Q: What does DFT-r2SCAN give for zinc germanium phosphide (ZnGeP2) (space group P-4m2, tetragonal) (600 K)?
A: The frequency below which heat is carried in 100 nm grains (50%) is 86 cm-1 and the frequency below which heat is carried in 100 nm grains (90%) is 155 cm-1.

Q: What does r2SCAN+rVV10 give for aluminum selenide (Al2Se3) (space group P3m1, trigonal) (600 K)?
A: The frequency below which heat is carried in 100 nm grains (50%) is 75 cm-1 and the frequency below which heat is carried in 100 nm grains (90%) is 130 cm-1.

Q: What does DFT-r2SCAN give for La2YSbO7 (space group Imma) (at 300 K)?
A: The frequency below which heat is carried in 100 nm grains (50%) is 75 cm-1 and the frequency below which heat is carried in 100 nm grains (90%) is 346 cm-1.

Task: estimate the DFT-r2SCAN result for CaCu2O4 (space group I41/a, tetragonal) (600 K).
Answer: frequency below which heat is carried in 100 nm grains (50%) 95 cm-1 and frequency below which heat is carried in 100 nm grains (90%) 211 cm-1

Q: What does DFT-r2SCAN give for MgPt3(SO4)6 (space group R3, rhombohedral) (300 K)?
A: The frequency below which heat is carried in 100 nm grains (50%) is 41 cm-1.

Task: estimate the DFT-r2SCAN result for ZnBe3Se4 (space group P-43m, cubic) (600 K).
Answer: frequency below which heat is carried in 100 nm grains (50%) 86 cm-1 and frequency below which heat is carried in 100 nm grains (90%) 173 cm-1

Q: What does r2SCAN+U give for TlCoF3 (space group Pm-3m) (at 300 K)?
A: The frequency below which heat is carried in 100 nm grains (50%) is 131 cm-1 and the frequency below which heat is carried in 100 nm grains (90%) is 284 cm-1.

Task: estimate the r2SCAN+U result for MnGaTeO6 (space group C2/c, monoclinic) (600 K).
Answer: frequency below which heat is carried in 100 nm grains (50%) 91 cm-1 and frequency below which heat is carried in 100 nm grains (90%) 279 cm-1

Task: estimate the DFT-r2SCAN result for Ca2Zr7O16 (space group R-3, rhombohedral) (300 K).
Answer: frequency below which heat is carried in 100 nm grains (50%) 89 cm-1 and frequency below which heat is carried in 100 nm grains (90%) 214 cm-1

Q: What does r2SCAN+rVV10 give for BaIn2P2 (space group P21/m) (at 600 K)?
A: The frequency below which heat is carried in 100 nm grains (50%) is 51 cm-1 and the frequency below which heat is carried in 100 nm grains (90%) is 105 cm-1.

Task: estimate the DFT-r2SCAN result for Rh2(SeO3)3 (space group P63/m, hexagonal) (300 K).
Answer: frequency below which heat is carried in 100 nm grains (50%) 53 cm-1 and frequency below which heat is carried in 100 nm grains (90%) 148 cm-1

Task: estimate the r2SCAN+rVV10 result for Sr2ZnSbP (space group Cmc21, orthorhombic) (300 K).
Answer: frequency below which heat is carried in 100 nm grains (50%) 54 cm-1 and frequency below which heat is carried in 100 nm grains (90%) 123 cm-1

Q: What does r2SCAN+rVV10 give for K4EuP2S8 (space group Ibam, orthorhombic) (300 K)?
A: The frequency below which heat is carried in 100 nm grains (50%) is 36 cm-1 and the frequency below which heat is carried in 100 nm grains (90%) is 124 cm-1.

Q: What does DFT-r2SCAN give for NaPdPS4 (space group I4/mcm, tetragonal) (300 K)?
A: The frequency below which heat is carried in 100 nm grains (50%) is 84 cm-1 and the frequency below which heat is carried in 100 nm grains (90%) is 262 cm-1.

Task: estimate the r2SCAN+rVV10 result for potassium tetrachlorogallate (KGaCl4) (space group Pnna, orthorhombic) (300 K).
Answer: frequency below which heat is carried in 100 nm grains (50%) 29 cm-1 and frequency below which heat is carried in 100 nm grains (90%) 109 cm-1

Q: What does DFT-r2SCAN give for La3TaO7 (space group P-1) (at 300 K)?
A: The frequency below which heat is carried in 100 nm grains (50%) is 67 cm-1 and the frequency below which heat is carried in 100 nm grains (90%) is 214 cm-1.

Task: estimate the r2SCAN+U result for RbWO(P2O7) (space group P21/c) (at 300 K).
Answer: frequency below which heat is carried in 100 nm grains (50%) 52 cm-1 and frequency below which heat is carried in 100 nm grains (90%) 364 cm-1

Task: estimate the DFT-r2SCAN result for NbP4O12 (space group C2/c, monoclinic) (300 K).
Answer: frequency below which heat is carried in 100 nm grains (50%) 62 cm-1

Q: What does r2SCAN+rVV10 give for Cu2Al2Te3S (space group C2, monoclinic) (600 K)?
A: The frequency below which heat is carried in 100 nm grains (50%) is 44 cm-1 and the frequency below which heat is carried in 100 nm grains (90%) is 83 cm-1.

Task: estimate the DFT-r2SCAN result for Ga5As3S3 (space group Pmm2) (at 600 K).
Answer: frequency below which heat is carried in 100 nm grains (50%) 63 cm-1 and frequency below which heat is carried in 100 nm grains (90%) 118 cm-1

Task: estimate the DFT-r2SCAN result for ytterbium borate (YbBO3) (space group R-3c, rhombohedral) (600 K).
Answer: frequency below which heat is carried in 100 nm grains (50%) 75 cm-1 and frequency below which heat is carried in 100 nm grains (90%) 215 cm-1

Q: What does r2SCAN+rVV10 give for LaInS3 (space group P21/m, monoclinic) (300 K)?
A: The frequency below which heat is carried in 100 nm grains (50%) is 52 cm-1 and the frequency below which heat is carried in 100 nm grains (90%) is 144 cm-1.

Task: estimate the DFT-r2SCAN result for Cu2ScO4 (space group C2/c, monoclinic) (600 K).
Answer: frequency below which heat is carried in 100 nm grains (50%) 108 cm-1 and frequency below which heat is carried in 100 nm grains (90%) 261 cm-1

Q: What does DFT-r2SCAN give for copper titanate (CuTiO3) (space group P-1, triclinic) (600 K)?
A: The frequency below which heat is carried in 100 nm grains (50%) is 85 cm-1 and the frequency below which heat is carried in 100 nm grains (90%) is 303 cm-1.

Task: estimate the DFT-r2SCAN result for PrBi2O4I (space group P4/mmm) (at 300 K).
Answer: frequency below which heat is carried in 100 nm grains (50%) 70 cm-1 and frequency below which heat is carried in 100 nm grains (90%) 281 cm-1

Task: estimate the DFT-r2SCAN result for LaScTeO6 (space group P-31c, trigonal) (300 K).
Answer: frequency below which heat is carried in 100 nm grains (50%) 72 cm-1 and frequency below which heat is carried in 100 nm grains (90%) 305 cm-1

Q: What does r2SCAN+U give for Ba2Fe(BO3)2 (space group P-1, triclinic) (300 K)?
A: The frequency below which heat is carried in 100 nm grains (50%) is 62 cm-1 and the frequency below which heat is carried in 100 nm grains (90%) is 249 cm-1.

Task: estimate the r2SCAN+rVV10 result for gallium(II) sulfide (GaS) (space group R3m, rhombohedral) (600 K).
Answer: frequency below which heat is carried in 100 nm grains (50%) 84 cm-1 and frequency below which heat is carried in 100 nm grains (90%) 141 cm-1

Task: estimate the DFT-r2SCAN result for RhAsP (space group P21/c, monoclinic) (600 K).
Answer: frequency below which heat is carried in 100 nm grains (50%) 109 cm-1 and frequency below which heat is carried in 100 nm grains (90%) 179 cm-1

Q: What does r2SCAN+rVV10 give for Zn3In2Se6 (space group R3, rhombohedral) (300 K)?
A: The frequency below which heat is carried in 100 nm grains (50%) is 40 cm-1 and the frequency below which heat is carried in 100 nm grains (90%) is 73 cm-1.

Q: What does DFT-r2SCAN give for Ca3GeO (space group Pnma, orthorhombic) (300 K)?
A: The frequency below which heat is carried in 100 nm grains (50%) is 105 cm-1 and the frequency below which heat is carried in 100 nm grains (90%) is 307 cm-1.

Q: What does DFT-r2SCAN give for LaAu3Sc4O12 (space group Im-3) (at 300 K)?
A: The frequency below which heat is carried in 100 nm grains (50%) is 86 cm-1 and the frequency below which heat is carried in 100 nm grains (90%) is 250 cm-1.